CaZrN2 (space group R-3m) by PBEsol → volume of the conventional unit cell (hexagonal axes) 155.8 Å³, number of atoms in the cell 12
ScPS4 (space group P-1) by r²SCAN+D3(BJ) → volume of the conventional unit cell (12 atoms) 261.6 Å³, volume per atom 21.80 Å³
blossite (copper pyrovanadate) by PBEsol (remark: not the ground state) → volume of the conventional unit cell (Z = 8) 1127 Å³
Pb8Cd2SeS5Te4 (space group Cm) by r2SCAN → volume of the conventional unit cell 1150 Å³, number of formula units Z 2, volume per atom 28.75 Å³
Hf2S2TeSe (space group P3m1) by PBE+D3(BJ) → volume of the conventional unit cell 287.8 Å³, number of formula units Z 2, volume per atom 23.99 Å³
β-Ti3Au by r2SCAN → volume of the conventional unit cell 131.8 Å³, number of atoms in the cell 8, volume per atom 16.47 Å³
LaCuSi (space group P63/mmc) by r2SCAN → volume of the conventional unit cell 128.9 Å³, number of formula units Z 2
Lu3GaO (space group Pm-3m) by r2SCAN → volume of the conventional unit cell 94.56 Å³, number of atoms in the cell 5, volume per atom 18.91 Å³